Calculated properties

La₆CaSe₈ (space group Fm-3m) | r2SCAN+rVV10 | states at the Fermi level: 0.30 per eV per atom
NiCoZr₆ (space group I4/mmm) | r2SCAN | states at the Fermi level: 0.67 per eV per atom
MnW₄Ta₅ (space group P4/mmm) | r2SCAN | states at the Fermi level: 0.57 per eV per atom
LiLa2Rh4P3 (space group P-4m2) | r2SCAN | states at the Fermi level: 0.33 per eV per atom
HfMg₄Sc₅ (space group P4/mmm) | r2SCAN | states at the Fermi level: 0.82 per eV per atom
ZnNiCoGe (space group F-43m) | r2SCAN | states at the Fermi level: 0.26 per eV per atom
AuPd₂Ac₂ (space group Cmmm) | r2SCAN | states at the Fermi level: 0.60 per eV per atom
InZn₁₆Zr₂ (space group R3m) | r2SCAN | states at the Fermi level: 0.22 per eV per atom
AlYB₄ (space group Pbam) | r2SCAN | states at the Fermi level: 0.12 per eV per atom
Hf2Pd2Ag2InAl (space group P-4m2) | r2SCAN | states at the Fermi level: 0.36 per eV per atom
SnZn₃Au₄Ba₂ (space group P-4m2) | r2SCAN | states at the Fermi level: 0.37 per eV per atom
Ca2RhP (space group Amm2) | r2SCAN | states at the Fermi level: 0.29 per eV per atom
Mn3GeC (space group Pm-3m) | r2SCAN | states at the Fermi level: 0.67 per eV per atom
Pd₈Fe₂Sc (space group C2/m) | r2SCAN | states at the Fermi level: 0.50 per eV per atom
Ga₃Zr₂Hf₃ (space group P6₃/mcm) | r2SCAN | states at the Fermi level: 0.61 per eV per atom
ZnAu₁₂Pd₃ (space group P4/mmm) | r2SCAN | states at the Fermi level: 0.33 per eV per atom
Co2TiSe3 (space group P21/m) | r2SCAN+rVV10 | states at the Fermi level: 0.31 per eV per atom
Ga₃NiSr (space group Cmcm) | r2SCAN | states at the Fermi level: 0.31 per eV per atom
YIrZn (space group Cmcm) | r2SCAN | states at the Fermi level: 0.47 per eV per atom
Zn₃AgLa (space group P6₃/mmc) | r2SCAN | states at the Fermi level: 0.54 per eV per atom
IrRu₂W (space group Amm2) | r2SCAN | states at the Fermi level: 0.63 per eV per atom
Ga₃CoSc (space group Pm-3m) | r2SCAN | states at the Fermi level: 0.37 per eV per atom
RhPd₃Te₂ (space group Ibam) | r2SCAN | states at the Fermi level: 0.71 per eV per atom
CaLa5In4 (space group P4/mmm) | r2SCAN | states at the Fermi level: 0.78 per eV per atom
GaTi₄P (space group P4/mcc) | r2SCAN | states at the Fermi level: 0.47 per eV per atom
In₅RuY₃ (space group P-62m) | r2SCAN | states at the Fermi level: 0.50 per eV per atom
MoNi2Pt9 (space group P4/mmm) | r2SCAN | states at the Fermi level: 0.95 per eV per atom
Zn₄Au₆Ag (space group I-42m) | r2SCAN | states at the Fermi level: 0.24 per eV per atom
Ta₂Se₂S (space group P2₁/m) | r2SCAN | states at the Fermi level: 0.34 per eV per atom
Hf4NiZn3 (space group P4/mmm) | r2SCAN | states at the Fermi level: 0.50 per eV per atom
Hf2AgZn6 (space group P6/mmm) | r2SCAN | states at the Fermi level: 0.47 per eV per atom
AlSc₂CaO (space group P4/mmm) | r2SCAN | states at the Fermi level: 0.49 per eV per atom